Calculated properties

D03 Ta3W [Fm-3m] was studied in r2SCAN, where its superconducting temperature at other mu star (0.10) equals 4.4 K and its superconducting temperature at other mu star (0.16) equals 2.1 K.

V₄AuGaC₂ [P6̄m2] was studied in r2SCAN, where its superconducting temperature at other mu star (0.10) equals 0.00 K and its superconducting temperature at other mu star (0.16) equals 0.00 K.

C14 SrMg₂ was studied in r2SCAN, where its superconducting temperature at other mu star (0.10) equals 0.00 K and its superconducting temperature at other mu star (0.16) equals 0.00 K.

Zr₆CuTe₂ [P6̄2m] was studied in r2SCAN, where its superconducting temperature at other mu star (0.10) equals 0.00 K and its superconducting temperature at other mu star (0.16) equals 0.00 K.

Within PBEsol + spin-orbit coupling, Zr₆PtSb₂ [P6̄2m] is found to have a superconducting temperature at other mu star (0.10) of 0.42 K and a superconducting temperature at other mu star (0.16) of 0.00 K.

half-Heusler ZrNiBi was studied in r2SCAN, where its superconducting temperature at other mu star (0.10) equals 3.6 K and its superconducting temperature at other mu star (0.16) equals 1.7 K.

TiMo₄ [R3̄m] was studied in r2SCAN, where its superconducting temperature at other mu star (0.10) equals 0.00 K and its superconducting temperature at other mu star (0.16) equals 0.00 K.

Sc₂RuIn [P4/mmm] was studied in r2SCAN, where its superconducting temperature at other mu star (0.10) equals 0.00 K and its superconducting temperature at other mu star (0.16) equals 0.00 K.

Within r2SCAN, BaIr₂B₂ [I4/mmm] is found to have a superconducting temperature at other mu star (0.10) of 0.11 K and a superconducting temperature at other mu star (0.16) of 0.00 K.

Co₂Al₉ [P2₁/c] was studied in r2SCAN, where its superconducting temperature at other mu star (0.10) equals 0.00 K and its superconducting temperature at other mu star (0.16) equals 0.00 K.

Within r2SCAN, Ti3SnC2 MAX phase [P63/mmc] is found to have a superconducting temperature at other mu star (0.10) of 0.00 K and a superconducting temperature at other mu star (0.16) of 0.00 K.

Within r2SCAN, La₂Rh₂In [P4/mbm] is found to have a superconducting temperature at other mu star (0.10) of 5.9 K and a superconducting temperature at other mu star (0.16) of 3.9 K.